## InSCl (#59)
r2SCAN+rVV10 results
holes' distance to the next band at their edge: 0.96 eV
electrons' least distance to the next band, among the states near their edge: 0.02 eV
holes' least distance to the next band, among the states near their edge: 0.75 eV
distance from the electrons' edge to the other spin's: 0.00 eV
distance from the holes' edge to the other spin's: 0.00 eV
mean hole mass within the layers: 0.59 mₑ